Calculated properties

We ran r2SCAN+rVV10 on GdV3O9 (P21/m) and found that its volume is 11 Å³ per atom.
We ran r2SCAN+rVV10 on BaRhGa (P4/nmm) and found that its volume is 26 Å³ per atom.